## Co4Sn7Ge (cobalt tin germanide) [Amm2]
r²SCAN results
volume: 17.6 Å³/atom